r2SCAN run on Sr₃Ag₂Ge₄ (C2/m) finished: elastic tensor component C44 = 35.1 GPa, elastic tensor component C55 = 36.2 GPa, elastic tensor component C66 = 33.4 GPa, elastic tensor component C15 = -9.7 GPa, elastic tensor component C25 = -12.2 GPa, elastic tensor component C35 = -14.0 GPa
r2SCAN run on Zn₂TiON₂ (Cmc2₁) finished: elastic tensor component C11 = 184 GPa, elastic tensor component C12 = 82.1 GPa, elastic tensor component C13 = 90.7 GPa, elastic tensor component C22 = 196 GPa, elastic tensor component C23 = 111 GPa, elastic tensor component C33 = 257 GPa
r2SCAN run on Y₆AsP₃S₂ (C2/m) finished: elastic tensor component C11 = 203 GPa, elastic tensor component C12 = 32.2 GPa, elastic tensor component C13 = 36.2 GPa, elastic tensor component C22 = 172 GPa, elastic tensor component C23 = 70.6 GPa, elastic tensor component C33 = 164 GPa
r2SCAN run on Ti₆FeCo (I4/mmm) finished: elastic tensor component C11 = 186 GPa, elastic tensor component C12 = 102 GPa, elastic tensor component C13 = 86.4 GPa, elastic tensor component C44 = 74.2 GPa, elastic tensor component C66 = 85.0 GPa
r2SCAN run on RhTi₂Se₄ (C2/m) finished: elastic tensor component C46 = 9.2 GPa
r2SCAN run on LaMgAgAl (F-43m) finished: elastic tensor component C11 = 82.0 GPa, elastic tensor component C12 = 45.9 GPa, elastic tensor component C44 = 30.1 GPa
r2SCAN+rVV10 run on Y₆CuTe₅ (C2/m) finished: elastic tensor component C46 = 14.9 GPa
r2SCAN run on Sc₄C₂Se (Cmcm) finished: elastic tensor component C44 = 74.0 GPa, elastic tensor component C55 = 81.4 GPa, elastic tensor component C66 = 90.3 GPa
r2SCAN run on LaNi2GeAs (P4/nmm) finished: elastic tensor component C11 = 211 GPa, elastic tensor component C12 = 65.1 GPa, elastic tensor component C13 = 95.7 GPa, elastic tensor component C33 = 187 GPa, elastic tensor component C44 = 76.4 GPa, elastic tensor component C66 = 49.3 GPa
r2SCAN run on Sr₂B₂O₅ (P2₁/c) finished: elastic tensor component C46 = -8.5 GPa
r2SCAN run on Ag₂S (Cmcm) finished: elastic tensor component C11 = 118 GPa, elastic tensor component C12 = 55.9 GPa, elastic tensor component C13 = 31.8 GPa, elastic tensor component C22 = 50.8 GPa, elastic tensor component C23 = 19.2 GPa, elastic tensor component C33 = 30.7 GPa
r2SCAN run on 1:2 ordered perovskite Ba₃MgTa₂O₉ finished: elastic tensor component C11 = 275 GPa, elastic tensor component C12 = 85.4 GPa, elastic tensor component C13 = 75.9 GPa, elastic tensor component C33 = 288 GPa, elastic tensor component C44 = 81.9 GPa, elastic tensor component C14 = 13.4 GPa
r2SCAN run on SrSiS3 (C2/m) finished: elastic tensor component C46 = -0.2 GPa
r2SCAN+rVV10 run on Gd(NO₃)(OH)₂ (P2₁) finished: elastic tensor component C11 = 91.3 GPa, elastic tensor component C12 = 48.6 GPa, elastic tensor component C13 = 22.2 GPa, elastic tensor component C22 = 129 GPa, elastic tensor component C23 = 43.0 GPa, elastic tensor component C33 = 110 GPa
r2SCAN+rVV10 run on InSn₂Sb₃ (I4/mmm) finished: elastic tensor component C11 = 95.5 GPa, elastic tensor component C12 = 61.8 GPa, elastic tensor component C13 = 22.5 GPa, elastic tensor component C33 = 138 GPa, elastic tensor component C44 = 17.4 GPa, elastic tensor component C66 = 57.0 GPa
r2SCAN run on SrCoSn₂ (Cmcm) finished: elastic tensor component C11 = 119 GPa, elastic tensor component C12 = 26.2 GPa, elastic tensor component C13 = 53.2 GPa, elastic tensor component C22 = 70.2 GPa, elastic tensor component C23 = 23.8 GPa, elastic tensor component C33 = 101 GPa
r2SCAN run on TiNbCu₄ (Immm) finished: elastic tensor component C11 = 295 GPa, elastic tensor component C12 = 90.5 GPa, elastic tensor component C13 = 117 GPa, elastic tensor component C22 = 304 GPa, elastic tensor component C23 = 92.6 GPa, elastic tensor component C33 = 295 GPa
r2SCAN run on Hf₃Ti₇Ga₃Sb₃ (P-62m) finished: elastic tensor component C11 = 228 GPa, elastic tensor component C12 = 123 GPa, elastic tensor component C13 = 47.3 GPa, elastic tensor component C33 = 245 GPa, elastic tensor component C44 = 62.6 GPa
r2SCAN+rVV10 run on Cd₄ZnSe₅ (R3m) finished: elastic tensor component C11 = 80.1 GPa, elastic tensor component C12 = 43.3 GPa, elastic tensor component C13 = 40.7 GPa, elastic tensor component C33 = 92.9 GPa, elastic tensor component C44 = 13.5 GPa, elastic tensor component C14 = -6.5 GPa
r2SCAN+rVV10 run on Sc₄C₂F₃ (P-3m1) finished: elastic tensor component C11 = 252 GPa, elastic tensor component C12 = 62.7 GPa, elastic tensor component C13 = 26.3 GPa, elastic tensor component C33 = 72.9 GPa, elastic tensor component C44 = 19.7 GPa, elastic tensor component C14 = -7.0 GPa
r2SCAN+U run on CoMnSeO₆ (C2/c) finished: elastic tensor component C11 = 367 GPa, elastic tensor component C12 = 136 GPa, elastic tensor component C13 = 97.9 GPa, elastic tensor component C22 = 424 GPa, elastic tensor component C23 = 95.6 GPa, elastic tensor component C33 = 257 GPa
r2SCAN+U and HSE06 run on Co3V2O8 (Cmc21) finished: elastic tensor component C11 = 195 GPa, elastic tensor component C12 = 86.3 GPa, elastic tensor component C13 = 94.1 GPa, elastic tensor component C22 = 228 GPa, elastic tensor component C23 = 95.1 GPa, elastic tensor component C33 = 215 GPa
r2SCAN+rVV10 run on C₂₂H₂₄N₆O₁₂Zn₂ (P-1) finished: elastic tensor component C44 = 21.2 GPa, elastic tensor component C55 = 7.9 GPa, elastic tensor component C66 = 15.8 GPa, elastic tensor component C14 = -0.8 GPa, elastic tensor component C15 = -0.3 GPa, elastic tensor component C16 = -3.3 GPa
r2SCAN+U run on Ca3Co2O7 (Cc) finished: elastic tensor component C11 = 243 GPa, elastic tensor component C12 = 134 GPa, elastic tensor component C13 = 103 GPa, elastic tensor component C22 = 189 GPa, elastic tensor component C23 = 90.5 GPa, elastic tensor component C33 = 166 GPa
r2SCAN run on Mg₁₄SiSb (P-6m2) finished: elastic tensor component C11 = 76.0 GPa, elastic tensor component C12 = 35.6 GPa, elastic tensor component C13 = 22.7 GPa, elastic tensor component C33 = 85.3 GPa, elastic tensor component C44 = 14.7 GPa
r2SCAN run on Zn₂GaAsO₆ (C2/c) finished: elastic tensor component C11 = 246 GPa, elastic tensor component C12 = 111 GPa, elastic tensor component C13 = 112 GPa, elastic tensor component C22 = 323 GPa, elastic tensor component C23 = 136 GPa, elastic tensor component C33 = 317 GPa
r2SCAN run on Sr₂MnPt₂ (Immm) finished: elastic tensor component C44 = 26.4 GPa, elastic tensor component C55 = 27.9 GPa, elastic tensor component C66 = 41.5 GPa
r2SCAN run on Sr₂Ir₃PdSn₄ (P-4m2) finished: elastic tensor component C11 = 138 GPa, elastic tensor component C12 = 76.0 GPa, elastic tensor component C13 = 99.8 GPa, elastic tensor component C33 = 141 GPa, elastic tensor component C66 = 7.1 GPa
r2SCAN+rVV10 run on SnGeS₂ (Pmn2₁) finished: elastic tensor component C11 = 90.7 GPa, elastic tensor component C12 = 16.6 GPa, elastic tensor component C13 = 34.7 GPa, elastic tensor component C22 = 49.7 GPa, elastic tensor component C23 = 15.1 GPa, elastic tensor component C33 = 38.8 GPa
r2SCAN+U run on MnFe₃Cr₂(PO₄)₆ (P1) finished: elastic tensor component C44 = 52.5 GPa, elastic tensor component C55 = 49.9 GPa, elastic tensor component C66 = 40.4 GPa, elastic tensor component C14 = -0.8 GPa, elastic tensor component C15 = -18.1 GPa, elastic tensor component C16 = 11.6 GPa
r2SCAN+rVV10 run on Cs₂Au₂SnS₄ (Fddd) finished: elastic tensor component C44 = 5.4 GPa, elastic tensor component C55 = 6.0 GPa, elastic tensor component C66 = 16.0 GPa
r2SCAN run on ZrCo5B2 (Immm) finished: elastic tensor component C44 = 103 GPa, elastic tensor component C55 = 175 GPa, elastic tensor component C66 = 153 GPa